Compound & Space group & Theory & Cell volume V (8 atoms) [Å³] \\
\hline
CoSi & Pnma & HSE12 & 88.28 \\